Simulation summary

formula; space group; method; result
RbNa2GaO3; Cmcm; r2SCAN meta-GGA; "c-axis hole effective mass 4.5 m_0; hole effective mass along the b axis 5.7 m_0; hole eff. mass (a direction) 9.6 m_0"
KBH4; P42/nmc; r2SCAN meta-GGA; "effective hole mass parallel to the ab plane 2.5 m_0; c-axis hole effective mass 14 m_0"
IrBr2Cl; C2/m; r²SCAN+rVV10; "hole effective mass mh* at 14° from the (100) normal 1.9 m_0; hole effective mass along the b axis 2.7 m_0; mh at 14° to [001] 5.7 m_0"
Cs2GaBr5; I4mm; r²SCAN+rVV10; effective hole mass parallel to the ab plane 1.5 m_0
RbHfH2Cl8; P-1; r²SCAN+rVV10; "hole effective mass at 17° from the a axis 5.2 m_0; hole effective mass mh* at 16° from the b* axis 18 m_0; mh at 14° to [001] 45 m_0"
BaYbSi4N7; P63mc; r2SCAN meta-GGA; "effective hole mass parallel to the ab plane 8.6 m_0; c-axis hole effective mass 0.82 m_0"
Cs2RbGa9; I-4m2; r2SCAN meta-GGA; "effective hole mass parallel to the ab plane 0.17 m_0; c-axis hole effective mass 0.89 m_0"
NaAgSiF6; P312; r2SCAN meta-GGA; "effective hole mass parallel to the ab plane 17 m_0; c-axis hole effective mass 49 m_0"
AgNiScF6; P-31c; r²SCAN+U; "effective hole mass parallel to the ab plane 16 m_0; c-axis hole effective mass 8.5 m_0"
K2MnSnBr6; R-3; r²SCAN+U+rVV10; "effective hole mass parallel to the ab plane 1.7 m_0; c-axis hole effective mass 1.6 m_0"
HfV2O6; Cm; r²SCAN+U; "hole effective mass mh* at 16° to the [101] axis 13 m_0; hole effective mass along the b axis 18 m_0"
Zn2In2S5; R3m; r²SCAN+rVV10; effective hole mass parallel to the ab plane 0.58 m_0
Na2ZnSn2S6; Fdd2; r²SCAN+rVV10; "hole eff. mass (a direction) 1.1 m_0; c-axis hole effective mass 4.1 m_0; hole effective mass along the b axis 14 m_0"
K2NiMo2O8; Cmce; r²SCAN+U; "c-axis hole effective mass 19 m_0; hole eff. mass (a direction) 37 m_0"
NaCaF3; Pnma; r2SCAN meta-GGA; "hole effective mass along the b axis 4.3 m_0; c-axis hole effective mass 18 m_0; hole eff. mass (a direction) 23 m_0"
Na4Tm3ScTe8; R-3m; r²SCAN+rVV10; "effective hole mass parallel to the ab plane 0.34 m_0; c-axis hole effective mass 2.7 m_0"
ordered Rb1.5Na0.5PuSe3; C2/m; r²SCAN+rVV10; "hole effective mass along the b axis 4.3 m_0; hole mass 2° off the ab-plane normal 8.1 m_0; hole effective mass at 2° from the a axis 14 m_0"
FrLa2CuS4; Cmcm; r²SCAN+rVV10; "hole eff. mass (a direction) 1.5 m_0; c-axis hole effective mass 3.6 m_0; hole effective mass along the b axis 10 m_0"
ZrAs8O18; C2/c; r2SCAN meta-GGA; "mh at 19° to [001] 1.7 m_0; hole effective mass mh* at 19° from the (100) normal 2.6 m_0; hole effective mass along the b axis 3.6 m_0"
Ra3Y2Cu2PtO10; C2/m; r2SCAN meta-GGA; "hole effective mass along the b axis 3.4 m_0; hole effective mass at 17° from the a axis 3.9 m_0; hole mass 17° off the ab-plane normal 16 m_0"
ordered CuIn0.5Al0.5Se0.5S1.5; P1; r2SCAN meta-GGA; "hole effective mass mh* at 43° from the b* axis 0.53 m_0; hole effective mass mh* at 36° from [010] 1.8 m_0; hole effective mass mh* at 30° from the (100) normal 3.4 m_0"
C19H15NOS2; P2_1; r²SCAN+rVV10; "mh at 2° to [001] 7.6 m_0; hole effective mass along the b axis 11 m_0"
NbC2H6SeCl5; Cmc21; r²SCAN+rVV10; "hole effective mass along the b axis 1.8 m_0; hole eff. mass (a direction) 3.7 m_0; c-axis hole effective mass 16 m_0"
AcGaS3; C2/m; r²SCAN+rVV10; "hole effective mass along the b axis 0.70 m_0; hole mass 3° off the ab-plane normal 1.1 m_0; hole effective mass at 3° from the a axis 1.6 m_0"